Computed values

crystal & space group & functional & remark & magnetic moment per atom [μ_B/atom] \\
\hline
CsMnF4 & I4/mcm & PBE & - & 0.00 \\
Na3Sc(BO3)2 & P21/c & r²SCAN & - & 0.00 \\
rhombohedral ScSiTe$_{3}$ & R$\bar{3}$, #148 & r2SCAN+rVV10 & - & 0.00 \\
monoclinic TbMnWO$_{6}$ & P2$_{1}$, #4 & r2SCAN+U & 4f moments left out & 0.00 \\